Calculated properties

crystal & symmetry & case & method & energy relative to the unstrained cell [meV/atom] & mean in-plane stress, positive in tension [GPa] \\
\hline
trigonal Ba$_{2}$ZnH$_{6}$ & P$\bar{3}$m1 & +2.4% biaxial strain in the (0001) plane & DFT-PBEsol & 5.093 & 2.569 \\
alpha-SrSiO3 & C2/c & -0.8% biaxial strain in the (100) plane & DFT-PBEsol & 0.935 & -1.280 \\